First-principles data

formula & symmetry & system & functional & cell volume per atom [Å³/atom] \\
\hline
MnFe$_2$Pb$_3$ & Cmmm, orthorhombic & - & PET-OMat-S (machine-learned potential) & 21.7 \\
TaNb14Zn & P4/mmm & - & r2SCAN & 17.8 \\
Sr$_2$YTe$_3$ & C2/m, monoclinic & - & r2SCAN+rVV10 & 33.6 \\
Ga$_4$NAs$_2$P & R3m, rhombohedral & pressure: 5 GPa & PET-OMAD-S (machine-learned potential) & 18.0 \\
Cd$_3$BeTe$_4$ & P$\bar{4}$3m, cubic & - & r2SCAN+rVV10 & 31.2 \\
lanthanum(III) tungstate & C2/c, monoclinic & - & r2SCAN & 15.2 \\
PtPdSi$_4$ & P4/mmm, tetragonal & pressure: 10 GPa & OFR2 & 15.0 \\
YCu$_2$ScTe$_4$ & I$\bar{4}$, tetragonal & - & r2SCAN+rVV10 & 31.3 \\